With r2SCAN meta-GGA, we obtain for Y$_{2}$ZrO$_{5}$ (C2/m) a density ρ of 5.24 g/cm^3 and a cohesive energy of 7.32 eV atom⁻¹.